LDA predicts that InTi2 (space group P6_3/mmc) has a conventional cell volume (Z = 2) of 103.4 Å³.
GGA-PBE gives CuGd2O4 (space group I4/mmm) a unit cell volume of 183.3 Å³, a number of atoms in the cell of 14 and a volume per atom of 13.09 Å³.
r2SCAN-L gives GaNb3N (space group Cmcm) a volume of the conventional unit cell of 291.6 Å³ and a number of formula units Z of 4.
r²SCAN predicts that Al4Zn4Ag3 (space group P-1) has a unit cell volume of 173.1 Å³, a number of formula units Z of 1 and a volume per atom of 15.74 Å³.
r2SCAN+U+rVV10 predicts that Ni3NaO6 (space group I4_1/amd) has a cell volume V of 815.2 Å³ and a number of atoms in the cell of 80.
HSE gives SnGe2Si (space group Pmm2) a unit cell volume of 99.82 Å³ and a number of formula units Z of 1.
MACE-MPA-0 (machine-learned potential) gives GeTi3O8 (space group Cmmm) a unit cell volume of 250.3 Å³ and a number of formula units Z of 2.
GGA-PBEsol gives SrBaTe2 (space group P4/mmm) a unit cell volume of 156.5 Å³ and a number of formula units Z of 1.
r2SCAN+rVV10 predicts that Rh2Se3 (space group Pbcn) has a conventional cell volume (Z = 4) of 362.6 Å³.
r²SCAN gives SnGe6Si (space group I-4) a unit-cell volume of 380.7 Å³ and a number of formula units Z of 2.
GGA-PBEsol predicts that AgSr3 (space group R-3c) has a unit cell volume (hexagonal axes) of 1078 Å³, a number of formula units Z of 6 and a volume per atom of 44.94 Å³.
r²SCAN predicts that Pb3SnSe4 (space group Pm-3m) has a unit cell volume of 231.7 Å³, a number of formula units Z of 1 and a volume per atom of 28.96 Å³.
PET-OMat-S (machine-learned potential) predicts that AlFe4Co8Si3 (space group Pm-3m) has a volume of the conventional unit cell (16 atoms) of 179.5 Å³ and a volume per atom of 11.22 Å³.
GGA-PBEsol predicts that Cu3As (space group Pm-3m) has a cell volume V of 91.41 Å³ and a number of atoms in the cell of 4.
r²SCAN predicts that Zn4MgSe5 (space group I-4) has a conventional cell volume of 467.8 Å³ and a number of formula units Z of 2.
HSE gives Ca2Ge7O16 (space group P-4b2) a unit cell volume of 603.0 Å³, a number of atoms in the cell of 50 and a volume per atom of 12.06 Å³.
r²SCAN predicts that Hf5Ge3C (space group P6_3/mcm) has a volume of the unit cell of 306.4 Å³ and a number of formula units Z of 2.
GGA-PBEsol predicts that SrZrRu6Si4 (space group P6/mmm) has a cell volume (Z = 1) of 188.4 Å³ and a volume per atom of 15.70 Å³.
GGA-PBEsol predicts that PdCs2Se2 (space group Pbam) has a cell volume (Z = 2) of 313.2 Å³ and a volume per atom of 31.32 Å³.
rev-vdW-DF2 predicts that ordered SnS0.5Se0.5 (space group Amm2) has a unit cell volume (8 atoms) of 203.5 Å³ and a volume per atom of 25.43 Å³.
HSE gives Cd2SnSiN4 (space group Pmn21) a cell volume of 216.0 Å³ and a number of formula units Z of 2.
MACE-MPA-0 (machine-learned potential) gives ZrScS (space group P4/nmm) a unit cell volume (6 atoms) of 121.2 Å³.
r2SCAN+U gives PuLaK2O4 (space group P2/m) a cell volume V (8 atoms) of 144.2 Å³.
r²SCAN predicts that Ir3Sc5 (space group P6_3/mcm) has a unit cell volume of 305.1 Å³, a number of formula units Z of 2 and a volume per atom of 19.07 Å³.